Calculated properties

* ZnCd<sub>3</sub>S<sub>4</sub> [#215]: PBE+D3 volume of the unit cell 189.5 Å³, number of formula units Z 1
* MoAu<sub>5</sub> [#65]: HSE (remark: not the ground state) unit cell volume (12 atoms) 212.5 Å³
* ZrPtSe4 [P2/m]: PBE+D3(BJ) unit cell volume 133.3 Å³, number of atoms in the cell 6
* Al<sub>2</sub>Ga<sub>2</sub>N<sub>3</sub>As [#156]: GGA-PBEsol cell volume (8 atoms) 107.1 Å³
* Mg<sub>2</sub>Sn<sub>2</sub>PAs<sub>3</sub> [#9]: GGA-PBEsol cell volume V 859.9 Å³, number of atoms in the cell 32
* FeCo3Pt [P21/m]: MACE-MPA-0 (machine-learned potential) unit-cell volume 123.1 Å³, number of atoms in the cell 10
* trigonal Na<sub>3</sub>InCl<sub>6</sub> [#163]: GGA-PBE conventional cell volume 537.8 Å³, number of atoms in the cell 20
* SnC [#156]: PET-MAD-S 1.6 (machine-learned potential) conventional cell volume 160.8 Å³, number of atoms in the cell 10, volume per atom 16.08 Å³
* geversite (PtSb<sub>2</sub>): GGA-PBE volume of the unit cell 280.6 Å³, number of formula units Z 4
* CdSeO<sub>4</sub> [#31]: MACE-MPA-0+D3(BJ) (machine-learned potential) unit cell volume 164.1 Å³, number of formula units Z 2
* BiCuP<sub>2</sub>Se<sub>6</sub> [#148]: r²SCAN+rVV10 conventional cell volume (hexagonal axes, 60 atoms) 1513 Å³
* MgZn3S2Se2 [R3m]: HSE volume of the conventional unit cell (hexagonal axes) 431.6 Å³, number of formula units Z 3
* Mn<sub>3</sub>CrSe<sub>6</sub> [#148]: r²SCAN volume of the conventional unit cell (hexagonal axes) 636.9 Å³, number of formula units Z 3, volume per atom 21.23 Å³
* wurtzite ZnS: PET-OMat-S (machine-learned potential) conventional cell volume (4 atoms) 80.91 Å³
* NaRbSe [#129]: rMS-RPBEl cell volume 230.5 Å³, number of formula units Z 2, volume per atom 38.41 Å³
* KFePtO<sub>4</sub> [#26]: r²SCAN+U cell volume 327.9 Å³, number of atoms in the cell 28
* wurtzite-derived Mg<sub>2</sub>PN<sub>3</sub>: r²SCAN conventional cell volume 258.7 Å³, number of atoms in the cell 24, volume per atom 10.78 Å³
* VAsO<sub>2</sub>Cl [#11]: r²SCAN+U unit-cell volume (Z = 2) 153.9 Å³
* TbAlCl<sub>6</sub> [#148]: r²SCAN+rVV10 volume of the unit cell (hexagonal axes) 565.7 Å³, number of formula units Z 3, volume per atom 23.57 Å³
* zinc blende CoN: r²SCAN+rVV10 unit-cell volume 74.70 Å³, number of formula units Z 4, volume per atom 9.338 Å³
* Rh [#38]: GGA-PBEsol conventional cell volume (92 atoms) 1276 Å³
* In<sub>2</sub>B<sub>3</sub>As<sub>2</sub>Sb<sub>3</sub> [#44]: GGA-PBEsol cell volume (20 atoms) 431.4 Å³, volume per atom 21.57 Å³
* Ta<sub>7</sub>Co [#139]: PET-OMat-S (machine-learned potential) cell volume (Z = 2) 277.0 Å³, volume per atom 17.31 Å³
* Cs<sub>2</sub>Th<sub>5</sub>Sb<sub>6</sub> [#166]: r²SCAN+rVV10 cell volume V (hexagonal axes) 1537 Å³, number of formula units Z 3, volume per atom 39.41 Å³
* Mg5ZnO6 [C2/m]: CHGNet 0.3.0 (machine-learned potential) unit cell volume 233.6 Å³, number of atoms in the cell 24
* D03 Fe<sub>3</sub>Be: r²SCAN cell volume V (Z = 4) 173.9 Å³, volume per atom 10.87 Å³
* K<sub>2</sub>AuI<sub>3</sub>Br<sub>2</sub> [#2]: r²SCAN unit cell volume (Z = 1) 310.1 Å³, volume per atom 38.76 Å³
* Ta<sub>2</sub>Al<sub>3</sub>Pb [#69]: rVV10 cell volume V (Z = 4) 549.1 Å³, volume per atom 22.88 Å³
* SnGe [P3m1]: GFN1-xTB (tight binding) unit-cell volume (6 atoms) 171.5 Å³, volume per atom 28.59 Å³
* Ca3C6ICl5 [R3m]: r²SCAN+rVV10 cell volume (hexagonal axes, 45 atoms) 963.9 Å³
* HfCuGe [#189]: r²SCAN unit cell volume 142.3 Å³, number of atoms in the cell 9
* Hg<sub>8</sub>S [#189]: r²SCAN+rVV10 unit-cell volume 219.7 Å³, number of formula units Z 1